DFT results

crystal & space group & system & theory & remark & result \\
\hline
Sc$_{18}$CsC$_9$ & P$\bar{3}$1m & - & r2SCAN meta-GGA & the magnetic order is undecided & max. atomic moment 0.05 Bohr magnetons; magnetization 0.00 T; Fermi-level spin polarization magnitude 0.00 % \\
V$_2$SiO$_4$ & Pmma & - & r2SCAN meta-GGA & the magnetic order is undecided & max. atomic moment 2.10 Bohr magnetons; magnetization 0.00 T; E(lowest non-FM order) − E(FM) -396 meV per magnetic atom \\
C$_{10}$H$_8$N$_6$Se$_2$Zn & Cmce & S substitutional on N, 8f lattice site located at 0, 0.1, 0.86 & HSE06 hybrid DFT & further charges may be stable & (+1/−1) level relative to the valence band maximum 1.93 eV; (+1/−1) level's depth below the conduction band minimum 1.10 eV \\
TiOS & P2$_1$/m & - & r2SCAN+rVV10 & - & b-axis hole effective mass 0.22 mₑ; hole eff. mass (a direction) 0.51 mₑ; out-of-plane hole effective mass (⊥ ab) 36 mₑ \\
NbCoTe$_5$ & Cmcm & - & r2SCAN+rVV10 & - & C11 105 GPa; C12 17.3 GPa; C13 28.1 GPa; C22 47.1 GPa; C23 20.0 GPa; C33 139 GPa \\
Cu$_2$AgPS$_4$ & Pmn2$_1$ & - & r2SCAN meta-GGA & signs depend on the cell's orientation & e$_{15}$ 0.14 C/m2; e$_{24}$ 0.09 C/m2; e$_{31}$ 0.17 C/m2; e$_{32}$ 0.12 C/m2; e$_{33}$ -0.29 C/m2 \\
CoHfSc & C2/m & - & r2SCAN meta-GGA & - & maximum spin moment within an atomic sphere 0.93 Bohr magnetons \\
AgVO$_3$·H$_2$O & Pnma & - & r2SCAN+rVV10 & - & C44 21.4 GPa; C55 5.5 GPa; C66 22.7 GPa \\
Na$_2$HgO$_2$ (001) covered by aluminum (111) & - & - & r2SCAN+rVV10 & - & d$_{min}$ (film–substrate) 1.79 Å; dipole-induced potential shift at the interface 1.51 eV \\
3R-niobium diselenide & - & - & r2SCAN+rVV10 & - & mean net atomic charge of Nb from Bader analysis 1.53 e; mean net atomic charge of Se from Bader analysis -0.77 e \\
KNa2P3O9 & P-1 & Ca on Na's site, site 2i at 0.23 0.93 0.83 & r2SCAN with HSE06 band edges & - & (+1/−1) level relative to the valence band maximum 4.68 eV; (+1/−1) level's depth below the conduction band minimum 2.48 eV \\
GdRaCl$_5$ & C2/c & - & r2SCAN+rVV10 & - & electron density-of-states effective mass 37 mₑ; N$_C$ (300 K) 5.6e+21 cm^-3; CB1–CB2 separation within the CBM spin channel 0.00 eV; spin splitting between the conduction band edges 0.93 eV; effective mass of holes 1.5 mₑ; hole density-of-states effective mass 1.1 mₑ \\